DFT results

We ran r²SCAN on Y₃Ni₂Sn₇ (Cmmm) and found that its calculated band gap is 0.0 eV.
When ordered Cs₀.₅Li₀.₅RuO₄ (C2/m) is calculated with r²SCAN, the calculated band gap is 0.0 eV.
When Fe₃Pd₅ (Cmmm) is calculated with r²SCAN, the calculated band gap is 0.0 eV.
We ran HSE on ordered HgS₀.₂Se₀.₂Te₀.₆ (Cm) and found that its calculated band gap is 0.0 eV.
When C₃H₆N₈ (P1̄) is calculated with HSE, the calculated band gap is 5.3 eV.
When TlPF₆ (thallous hexafluorophosphate) (R3̄) (in the unit cell of TlAsF₆) is calculated with HSE (remark: doubtful), the calculated band gap is 7.6 eV.
We ran r²SCAN on Rb₂MgMnH₆ (P3̄m1) and found that its calculated band gap is 1.1 eV.
When YWN3 (Ama2) is calculated with r2SCAN+rVV10, the calculated band gap is 1.7 eV.
When half-Heusler YNiBi is calculated with HSE, the calculated band gap is 0.3 eV.
We ran HSE on Rb₂UTe₂Se (C2/m) and found that its calculated band gap is 2.0 eV.
We ran revPBE0 on SrLi2O2 (I41/amd) and found that its calculated band gap is 5.4 eV.
When FeNi₂RhN (P4/mmm) is calculated with HSE, the calculated band gap is 0.0 eV.
We ran HSE on ZnV2O4 (Cm) and found that its calculated band gap is 2.8 eV.
We ran r2SCAN+rVV10 on Ce₃Pd₃Bi₄ (I4̄3d) and found that its calculated band gap is 0.0 eV.
When Tl₂AcScTe₄ (P2/m) is calculated with HSE, the calculated band gap is 0.8 eV.
We ran HSE on PuCm₂O₆ (P3̄m1) and found that its calculated band gap is 0.0 eV.
When CaCuP₂O₇ (P1̄) is calculated with HSE, the calculated band gap is 4.2 eV.
When Mg₄Pt (Pbam) is calculated with r²SCAN, the calculated band gap is 0.0 eV.
We ran HSE on C₆H₄BCl₃N₂Se (C2/m) and found that its calculated band gap is 2.3 eV.
When Mn2FeNi (Pmm2) (at 6 GPa) is calculated with GGA-PBEsol, the calculated band gap is 0.0 eV.
We ran HSE06+D3(BJ) on GeSeS (Pmmn) (superlattice with a 4 + 4 repeat) and found that its calculated band gap is 1.0 eV.
When Hf₄CN (I4₁md) is calculated with HSE, the calculated band gap is 0.0 eV.
When TmFeO3 (Pnma) is calculated with HSE (remark: 4f levels left out), the calculated band gap is 3.7 eV.
We ran HSE on Al₇Sb₂Te₈ (P1) and found that its calculated band gap is 2.4 eV.